First-principles data

crystal; symmetry; theory; remark; result
Sc4GaC2Sb; P-6m2; r²SCAN; -; volume of the conventional unit cell (Z = 1) 140.8 Å³
V8Sn; No. 139; r²SCAN; -; "unit cell volume 256.3 Å³; number of formula units Z 2"
Y2Sc3AlN6; No. 156; PBEsol; -; "volume of the unit cell 140.8 Å³; number of formula units Z 1"
In3Bi2; No. 164; r²SCAN; -; volume of the conventional unit cell (Z = 1) 164.4 Å³
LiIn2AsS2; No. 119; r²SCAN; -; "volume of the conventional unit cell 294.8 Å³; number of atoms in the cell 12"
AlWCN; No. 156; PET-OMAD-S (machine-learned potential); -; "unit cell volume 46.86 Å³; number of formula units Z 1"
Sc3InO; No. 221; r²SCAN+rVV10; -; "cell volume V 86.35 Å³; number of formula units Z 1"
InBi (indium bismuthide); No. 129; r²SCAN; doubtful: it relaxed to a cell whose proportions differ from the given one's by over 8%; "volume of the conventional unit cell 126.7 Å³; number of atoms in the cell 4"
Ag2Fe3O2F7; No. 46; r²SCAN+U; -; "unit-cell volume 712.3 Å³; number of atoms in the cell 56"
SrLa2IrO6; No. 14; r²SCAN; -; "cell volume 292.2 Å³; number of atoms in the cell 20"
AgTlGe2O6; No. 148; SevenNet-0 (machine-learned potential); -; "unit cell volume (hexagonal axes) 444.1 Å³; number of atoms in the cell 30"
TiCr3N4; No. 221; PBE; -; unit cell volume (Z = 1) 73.19 Å³
HfNbSe3Te; No. 6; rVV10; -; "cell volume 304.2 Å³; number of atoms in the cell 12"
LaFe2As2; No. 139; r²SCAN; -; "volume of the unit cell 189.1 Å³; number of formula units Z 2"
tetragonal lithium indium oxide; -; r²SCAN; -; "unit cell volume 174.4 Å³; number of formula units Z 4; volume per atom 10.90 Å³"
HfSnSi2O8; No. 119; PET-OMat-S (machine-learned potential); -; "conventional cell volume 264.3 Å³; number of atoms in the cell 24"
Ta2V; No. 139; MS-PBEl; -; volume of the conventional unit cell (Z = 2) 97.80 Å³
Ta4As5; No. 87; r²SCAN; -; "cell volume 337.0 Å³; number of formula units Z 2"
Ti4GaC2S; No. 187; PBEsol; -; unit cell volume (Z = 1) 101.9 Å³
Cd3Sb2O6; Pbam; r²SCAN; -; "unit cell volume (44 atoms) 848.3 Å³; volume per atom 19.28 Å³"
NaLiTaNbS6; No. 146; MACE-MPA-0 (machine-learned potential); -; "unit cell volume (hexagonal axes) 633.7 Å³; number of formula units Z 3; volume per atom 21.12 Å³"
Hf2S3Se; No. 156; PBE+D3(BJ); -; "unit cell volume 132.3 Å³; number of formula units Z 1"
SnHgS2; P-3m1; r²SCAN; -; "unit cell volume 106.9 Å³; number of atoms in the cell 4; volume per atom 26.72 Å³"
PdSn4; Ccce; r²SCAN+D3(BJ)+SOC; -; "unit cell volume (Z = 4) 472.4 Å³; volume per atom 23.62 Å³"
WMo3S8; No. 25; rev-vdW-DF2; -; "cell volume V 214.6 Å³; number of formula units Z 1"
CaNi3; No. 166; r²SCAN; -; "volume of the conventional unit cell (hexagonal axes) 510.1 Å³; number of formula units Z 9; volume per atom 14.17 Å³"
NbPtSe4; No. 10; r²SCAN+D3(BJ); -; cell volume V (6 atoms) 134.6 Å³
GeSiO4; No. 71; SevenNet-0+D3(BJ) (machine-learned potential); -; "unit cell volume 417.5 Å³; number of atoms in the cell 48; volume per atom 8.699 Å³"
CaCu4P2; R-3m; HISS; -; "unit cell volume (hexagonal axes) 315.1 Å³; number of atoms in the cell 21"
RuCo3Si8; No. 12; GFN1-xTB (tight binding); -; "volume of the conventional unit cell 345.0 Å³; number of formula units Z 2; volume per atom 14.37 Å³"
CaTiRhAgBi3; No. 25; r²SCAN; -; "unit cell volume 1700 Å³; number of atoms in the cell 70"
TaCr2Mn; No. 216; PET-OMat-S (machine-learned potential); -; "volume of the unit cell 207.5 Å³; number of atoms in the cell 16"